1. MgCd2ZnSe4 in No. 160: WC unit cell volume (hexagonal axes) 638.1 Å³, number of atoms in the cell 24
2. tungsten phosphide in No. 141: r2SCAN conventional cell volume (Z = 8) 238.3 Å³
3. Ti7Cu3Al4 in No. 99: PBE cell volume (Z = 1) 215.6 Å³
4. ErZrRu2 in Fm-3m: r2SCAN+U cell volume (16 atoms) 288.5 Å³
5. SnSiO4 in No. 7: MACE-MPA-0+D3(BJ) (machine-learned potential) volume of the conventional unit cell 187.2 Å³, number of formula units Z 2
6. HfZr3Nb2V2N8 in No. 1: PBEsol unit-cell volume (16 atoms) 172.2 Å³
7. A15 Nb3Pb: PBEsol volume of the unit cell 149.4 Å³, number of formula units Z 2
8. PbCd3Se2Te2 in No. 8: PBEsol unit cell volume 509.9 Å³, number of atoms in the cell 16, volume per atom 31.87 Å³
9. NbFe2 in No. 227: PBEsol unit-cell volume (Z = 8) 298.4 Å³
10. ruthenium: PET-OMAD-S (machine-learned potential) conventional cell volume 26.62 Å³, number of atoms in the cell 2
11. Ir3Pd5 in No. 15: vdW-DF2 unit cell volume 529.0 Å³, number of formula units Z 4
12. Ga4TeSe2S in No. 156: PBE+D3 unit cell volume 206.4 Å³, number of atoms in the cell 8
13. LiTiO2 in P-3m1: LDA+U volume of the conventional unit cell (4 atoms) 36.18 Å³, volume per atom 9.045 Å³
14. Ba2Mn2Sb2O in No. 194: PBE cell volume V (Z = 2) 382.9 Å³
15. cubic vanadium carbide: r2SCAN cell volume 71.40 Å³, number of formula units Z 4
16. NaH4N3C3O4 in P-1: PET-MAD-S 1.6+D3(BJ) (machine-learned potential) unit cell volume (30 atoms) 286.1 Å³